Simulation summary

Calculations on Ca2ZnSb2 (Ibam) with GGA-PBE yield a crystallographic density Dx of 4.50 g/cm³, an energy above the convex hull of competing phases of 17 meV per atom, a cohesive energy (E_coh) of 2.85 eV atom⁻¹ and a density of states at the Fermi level of 0.077 per eV per atom.

With r²SCAN+rVV10, we obtain for K2PdP2 (Cmcm, No. 63) a crystallographic density Dx of 3.41 g/cm³, a cohesive energy (E_coh) of 3.10 eV atom⁻¹ and a density of states at the Fermi level of 0.526 per eV per atom. Measurements on it find a density of 3.142 g/cm³ (K2PdAs2 type, X-ray).

Calculations on Na3BaSrN (P21/m, No. 11) with r²SCAN yield a crystallographic density Dx of 2.38 g/cm³, an energy above the convex hull of competing phases of 10 meV per atom, a cohesive energy (E_coh) of 2.28 eV atom⁻¹ and a density of states at the Fermi level of 0.42 per eV per atom.

With r²SCAN+rVV10, we obtain for CaGaGe (P63/mmc) a crystallographic density Dx of 4.63 g/cm³, an energy above the convex hull of competing phases of -26 meV per atom, a cohesive energy (E_coh) of 3.73 eV atom⁻¹ and a density of states at the Fermi level of 0.24 per eV per atom.

With r²SCAN, we obtain for Na3TaO4 (Pmn21, No. 31) a crystallographic density Dx of 4.15 g/cm³ and a cohesive energy (E_coh) of 5.27 eV atom⁻¹.

With r²SCAN, we obtain for Cs5GdO4 (I-4, No. 82) a crystallographic density Dx of 4.32 g/cm³, an energy above the convex hull of competing phases of 64 meV per atom and a cohesive energy (E_coh) of 3.61 eV atom⁻¹.

With r²SCAN, we obtain for KTb2CuS4 (Cmcm, No. 63) a crystallographic density Dx of 4.98 g/cm³ and an energy above the convex hull of competing phases of -26 meV per atom.

With r²SCAN, we obtain for TiNb2Sn (P42/mmc, No. 131) a crystallographic density Dx of 7.92 g/cm³, a cohesive energy (E_coh) of 5.45 eV atom⁻¹ and a density of states at the Fermi level of 1.15 per eV per atom.

Calculations on Mn3SbTe2 (Cmcm, No. 63) with r²SCAN yield a crystallographic density Dx of 6.38 g/cm³, a cohesive energy (E_coh) of 3.17 eV atom⁻¹ and a density of states at the Fermi level of 0.27 per eV per atom.

Calculations on Rb2CoO3 (Cmcm, No. 63) with r²SCAN yield a crystallographic density Dx of 3.88 g/cm³ and a cohesive energy (E_coh) of 3.91 eV atom⁻¹.

Calculations on Co2VSi (Fm-3m, No. 225) with GGA-PBE yield a crystallographic density Dx of 7.16 g/cm³, an energy above the convex hull of competing phases of 32 meV per atom, a cohesive energy (E_coh) of 5.43 eV atom⁻¹ and a density of states at the Fermi level of 0.89 per eV per atom.

With r²SCAN+U+rVV10, we obtain for SrMn2O4 (P21/m, No. 11) a crystallographic density Dx of 4.87 g/cm³.

With r²SCAN+rVV10, we obtain for CsScI3 (P63/mmc) a crystallographic density Dx of 4.72 g/cm³, an energy above the convex hull of competing phases of -9 meV per atom and a density of states at the Fermi level of 0.41 per eV per atom.

With r²SCAN, we obtain for NiCuSi (P63/mmc, No. 194) a crystallographic density Dx of 7.44 g/cm³, an energy above the convex hull of competing phases of 51 meV per atom, a cohesive energy (E_coh) of 4.68 eV atom⁻¹ and a density of states at the Fermi level of 0.23 per eV per atom.

With r²SCAN+U, we obtain for Fe3CrO6 (P-1, No. 2) a crystallographic density Dx of 5.22 g/cm³ and an energy above the convex hull of competing phases of 5 meV per atom.

With r²SCAN, we obtain for LiMgGaH6 (P-1, No. 2) a crystallographic density Dx of 1.88 g/cm³ and a cohesive energy (E_coh) of 2.40 eV atom⁻¹.